Calculated properties

r²SCAN gives BaS4O13 in C2/c a vibrational free energy (50 K) of 96 meV/atom, a vibrational free energy (100 K) of 93 meV/atom, a vibrational free energy (200 K) of 82 meV/atom, a vibrational free energy (298 K) of 64 meV/atom, a vibrational free energy (600 K) of -20 meV/atom and a vibrational free energy (1000 K) of -182 meV/atom.

r²SCAN predicts that ZnY4Si3 in Pmm2 has an electrons per atom (filled shells, Y 4d) of 2.2, a band centre from the Fermi level (filled shells, Y 4d) of -1.92 eV, an electrons per atom (filled shells, Zn 3d) of 9.9, a band centre from the Fermi level (filled shells, Zn 3d) of -7.25 eV, an electrons per atom (filled shells, Si 3p) of 3.1 and a band centre from the Fermi level (filled shells, Si 3p) of -2.75 eV.

SOGGA predicts that In5BP5Sb in Pmm2 has a computed band gap of 0.00 eV.

r²SCAN gives Li5SbO5 in C2/m (remark: has imaginary modes) a most imaginary phonon frequency of -43 cm-1, a highest phonon frequency of 818 cm-1 and a highest longitudinal phonon frequency at gamma of 818 cm-1.

r2SCAN+rVV10 predicts that PuBr3-type DyCl3 (calculated at 600 K) has a cubic forces at classical thermal displacements percent of harmonic of 24, a four phonon percent of heat carrying phonons scattering of 13 and a tunnelling percent of conductivity of 11.

r²SCAN predicts that Rb3Ca2SbO6 in C2/m has a density of 4.73 g/cm³, an energy above competing phases of 7 meV/atom and a cohesive energy of 4.35 eV/atom.

As measured, LiSrAl3N4 (P-1) has an optical gap of 4.7 eV. HSE gives LiSrAl3N4 in P-1 a computed least direct gap of 4.39 eV and a computed band gap with spin-orbit coupling of 4.09 eV.

r2SCAN+rVV10 predicts that CdK2Br2Cl2 in Ama2 has a density of 3.15 g/cm³, an energy above competing phases of 55 meV/atom and a cohesive energy of 2.96 eV/atom.

r2SCAN+U+rVV10 gives CrGdO3 in Pnma a hole mass in the lightest direction of 3.73 mₑ, a hole mass in the heaviest direction of 4.16 mₑ, a distance from the holes' edge to the other spin's of 0.00 eV and a holes' distance to the next band at their edge of 0.00 eV.

In experiments on LiF (Fm-3m), the bulk modulus is 65 GPa. r2SCAN+rVV10 gives zinc-blende LiF in F-43m a bulk modulus of 60 GPa.

r²SCAN predicts that the chalcopyrite SnBeAs2 (1 0 1) surface in I-42d (outermost layer a half layer of As, subsurface Sn, from the bulk band edges) has a surface electron affinity of 3.76 eV.

HSE gives promethium on the barium site in orthorhombic Ba2SiO4 (4c lattice site at (0.01, 0.25, 0.19) in reduced coordinates) a zero phonon line (hole capture at charge 0) of 5.79 eV, a relaxation energy (hole capture at charge 0) of 1.26 eV, a mean phonon energy (hole capture at charge 0) of 47 meV, a classical barrier to nonradiative capture (hole capture at charge 0) of 4.05 eV, an emission peak if radiative (hole capture at charge 0) of 4.52 eV and an emission width at 300 K (hole capture at charge 0) of 0.68 eV.

r²SCAN predicts that ThMgN2 in P3m1 has a volume of 16.2 Å³ per atom.

GGA-PBEsol gives a neutral tellurium vacancy in Hf3Te in P1 (supercell of 32 atoms, under hafnium-rich conditions) a formation energy of 1.62 eV.

PET-MAD-S 1.6+D3(BJ) (machine-learned potential) predicts that Cu2SiO3 in Cmc2_1 (biaxially strained by +0.8% in the (100) plane) has a lowest optical phonon at the zone centre (negative if imaginary) of 59.32 cm⁻¹.

evGW0@r2SCAN gives LaAlSe2 in Cm (at 3 GPa) a median energy of the optical transitions of 5.209 eV.